DFT results

At the r2SCAN level, Au2CuSn4 (C2/m) shows a unit cell volume (14 atoms) of 315.1 Å³. At the PBE level, MgHgSe2 (P3m1) shows a unit cell volume of 115.3 Å³ and a number of formula units Z of 1. At the r2SCAN level, ZrCo2NiGe4 (Pm) shows a unit cell volume of 118.7 Å³, a number of formula units Z of 1 and a volume per atom of 14.83 Å³. According to LDA, marcasite-type FeSe2 has a conventional cell volume (Z = 2) of 93.09 Å³. At the HSE06 level, Ba4Mg2CuAuSn4 (Imm2) shows a cell volume (24 atoms) of 803.0 Å³. At the PBE+D3(BJ) level, ReMoS3Se (P3m1) shows a unit-cell volume (Z = 1) of 106.7 Å³. According to PET-MAD-S 1.6 (machine-learned potential), FrIBrCl (R3m) has a volume of the unit cell (hexagonal axes, 12 atoms) of 452.9 Å³ and a volume per atom of 37.74 Å³. At the r2SCAN level, LiIrO2 (P-3m1) shows a unit cell volume of 41.17 Å³ and a number of atoms in the cell of 4. According to PBEsol, SrH4O2Br2 (C2/m) has a unit cell volume (18 atoms) of 373.6 Å³ and a volume per atom of 20.76 Å³. According to PBEsol, TaNb3Sb4 (Pmm2) has a cell volume of 168.1 Å³ and a number of formula units Z of 1. At the r2SCAN level, ScHfZn2 (P4/mmm) shows a unit cell volume of 72.01 Å³, a number of atoms in the cell of 4 and a volume per atom of 18.00 Å³. At the PET-OMAD-S (machine-learned potential) level, Ga3BP4 (Pmm2) shows a unit-cell volume (Z = 1) of 140.8 Å³. According to PBEsol, MgHgZn2Se4 (R3m) has a cell volume V (hexagonal axes) of 596.0 Å³ and a number of atoms in the cell of 24. According to rev-vdW-DF2, CsCl-type HfRu has a unit cell volume (2 atoms) of 33.50 Å³. According to PBEsol, TbAu2In (Fm-3m) has a unit cell volume of 328.2 Å³, a number of atoms in the cell of 16 and a volume per atom of 20.51 Å³. At the PBEsol level, Ti3Co2Cu (P4/mmm) shows a unit cell volume of 78.47 Å³ and a number of atoms in the cell of 6. At the r²SCAN+rVV10 level, CeCl2F6 (P-1) shows a unit-cell volume of 140.8 Å³ and a number of atoms in the cell of 9. According to SevenNet-l3i5 (machine-learned potential), EuZnAlP2 (Cm) (remark: doubtful: it relaxed to a cell whose proportions differ from the given one's by over 8%) has a cell volume (10 atoms) of 203.5 Å³. At the r2SCAN level, CaMnZnGe2 (I-4m2) shows a conventional cell volume (Z = 2) of 188.5 Å³. According to SevenNet-l3i5 (machine-learned potential), TaSi3C4 (P3m1) has a unit cell volume (8 atoms) of 90.79 Å³. At the MACE-MPA-0 (machine-learned potential) level, LuCuOS (R-3m) shows a unit cell volume (hexagonal axes, 24 atoms) of 353.6 Å³ and a volume per atom of 14.73 Å³. According to r2SCAN, CsCl-type LiHg (Pm-3m) has a cell volume V of 36.54 Å³ and a number of formula units Z of 1. According to PET-MAD-S 1.6+D3(BJ) (machine-learned potential), In2SeS (P3m1) has a unit-cell volume of 221.4 Å³ and a number of formula units Z of 2. According to r²SCAN+SOC, SnGe (P-3m1) has a volume of the unit cell of 116.0 Å³ and a number of formula units Z of 2. At the r2SCAN level, Zr4TaB2 (C2/m) shows a unit-cell volume of 475.4 Å³ and a number of formula units Z of 4. According to r2SCAN, CoScO3 (Ibca) has a conventional cell volume (80 atoms) of 876.8 Å³. At the SevenNet-0 (machine-learned potential) level, ScFe3Mn3Sn6 (P6mm) shows a cell volume (13 atoms) of 227.6 Å³. According to PBEsol, D022 VAl3 (I4/mmm) has a conventional cell volume (Z = 2) of 115.0 Å³. According to optB88-vdW, NbC (Pm-3m) has a volume of the unit cell of 83.91 Å³ and a number of atoms in the cell of 6. At the PBEsol level, CsScS2 (P63/mmc) shows a volume of the unit cell of 198.4 Å³ and a number of formula units Z of 2. According to r2SCAN, ZnMn2O3 (Cc) has a conventional cell volume (Z = 4) of 301.4 Å³. According to SevenNet-l3i5+D3(BJ) (machine-learned potential), Sn3Ge2S5Se5 (Cm) has a unit-cell volume (30 atoms) of 694.7 Å³.